At the r2SCAN meta-GGA level, tetragonal LiMnAs (#129) shows a unit cell volume (Z = 2) of 104.5 Å³.

According to DFT (PBEsol), K4BiPCl12 (R-3m) has a unit cell volume (hexagonal axes, Z = 3) of 1507 Å³ and a volume per atom of 27.91 Å³.

At the r2SCAN meta-GGA level, orthorhombic NiGe shows a unit cell volume of 106.3 Å³ and a number of atoms in the cell of 8.

At the r2SCAN meta-GGA level, orthorhombic Ti4Be3Si3 (#47) shows a unit cell volume (20 atoms) of 260.4 Å³ and a volume per atom of 13.02 Å³.

According to DFT (PBEsol), orthorhombic InAl2As2Sb (#44) has a unit cell volume of 316.2 Å³, a number of atoms in the cell of 12 and a volume per atom of 26.35 Å³.

At the PET-OMat-S (machine-learned potential) level, orthorhombic Co2PtSiGe (#38) shows a unit cell volume (10 atoms) of 142.1 Å³ and a volume per atom of 14.21 Å³.

According to r2SCAN meta-GGA, KSi2O3F3 (F-43m) has a unit cell volume of 797.8 Å³ and a number of atoms in the cell of 72.

According to DFT (PBEsol), monoclinic Sc2SiGeO7 (#4) has a unit cell volume of 260.4 Å³ and a number of atoms in the cell of 22.

According to r2SCAN meta-GGA, ScTi2Ru3 (P4/mmm) has a unit cell volume of 90.15 Å³ and a number of atoms in the cell of 6.

At the DFT (PBEsol) level, trigonal PbCd2S3 (#156) shows a unit cell volume of 331.7 Å³ and a number of formula units Z of 2.

At the rev-vdW-DF2 level, Ta3NbSe8 (Imm2) shows a unit cell volume (24 atoms) of 533.2 Å³.

At the r2SCAN meta-GGA level, orthorhombic BaTi2PdAs4 (#57) shows a unit cell volume (Z = 8) of 1409 Å³.

According to DFT (PBEsol), ScNbCo4 (F-43m) has a unit cell volume (Z = 4) of 298.2 Å³.

According to HSE06 hybrid DFT, orthorhombic Ti3P4 (#62) has a unit cell volume (28 atoms) of 445.4 Å³.

According to r2SCAN meta-GGA, hexagonal Hg3PdGa2Al3 (#189) has a unit cell volume of 170.9 Å³, a number of atoms in the cell of 9 and a volume per atom of 18.99 Å³.

At the optB88-vdW level, Ga2Al5PAs6 (Cm) shows a unit cell volume (Z = 2) of 650.3 Å³.

At the vdW-DF-cx level, orthorhombic HgGaO2 (#65) shows a unit cell volume of 272.0 Å³, a number of formula units Z of 4 and a volume per atom of 17.00 Å³.

According to r2SCAN meta-GGA, cubic Co7Ge (#229) has a unit cell volume of 181.0 Å³ and a number of formula units Z of 2.

At the HSE06 hybrid DFT level, monoclinic Cd4MgHgSe5Te (#8) shows a unit cell volume (Z = 2) of 712.9 Å³.

According to SevenNet-l3i5 (machine-learned potential), orthorhombic Cs2AgAuO2 (#69) has a unit cell volume (Z = 8) of 1374 Å³.

At the r2SCAN meta-GGA level, monoclinic ordered Sr0.5Ca3.5Pd (#12) shows a unit cell volume (20 atoms) of 704.8 Å³ and a volume per atom of 35.24 Å³.

At the r2SCAN meta-GGA level, orthorhombic La4CoSnSb (#63) shows a unit cell volume (Z = 4) of 882.6 Å³.

At the MACE-MPA-0 (machine-learned potential) level, tetragonal BaCo2As2 (#139) shows a unit cell volume (Z = 2) of 202.2 Å³ and a volume per atom of 20.22 Å³.

At the HSE06 hybrid DFT level, triclinic Sn2Ge4Si3C3 (#1) shows a unit cell volume (12 atoms) of 215.4 Å³.

According to DFT (PBEsol), trigonal SrMgO2 (#152) has a unit cell volume of 182.0 Å³ and a number of formula units Z of 3.

At the r2SCAN meta-GGA level, rhombohedral LaMn6VO12 (#148) shows a unit cell volume (hexagonal axes, Z = 3) of 625.2 Å³.

According to DFT (PBEsol), tetragonal Cu3MoAs2 (#115) has a unit cell volume (6 atoms) of 86.00 Å³.

At the rev-vdW-DF2 level, MoWSi4 (Cmmm) shows a unit cell volume of 163.8 Å³ and a number of formula units Z of 2.

At the PET-OMAD-S (machine-learned potential) level, MgBe2P2 (P-3m1) shows a unit cell volume of 70.47 Å³ and a number of atoms in the cell of 5.

According to MACE-MPA-0 (machine-learned potential), trigonal CsAg3O2 (#164) has a unit cell volume (Z = 1) of 164.9 Å³.

At the optB88-vdW level, hexagonal DyCuGe (#186) shows a unit cell volume (Z = 2) of 113.3 Å³.

At the DFT (PBEsol) level, monoclinic Nb3Hf2Ta3C8 (#10) shows a unit cell volume of 179.9 Å³ and a number of formula units Z of 1.